Simulation summary

Mn3Pd3P2 (P-62m) by r²SCAN -> volume 15 Å³/atom
PtCu3 (Pm-3m), at 3 GPa by r2SCAN+rVV10 (remark: doubtful) -> density of states within about 0.2 eV of the Fermi level 0.423 states/eV per atom, mean Fermi velocity 5.593 10⁵ m/s